* chalcopyrite copper aluminum disulfide (I-42d, no. 122): r2SCAN meta-GGA hydrogenic donor ionization energy ED 99.7 meV, aB* of a hydrogen-like donor 9.0 angstrom, static relative permittivity εr screening a point charge 7.9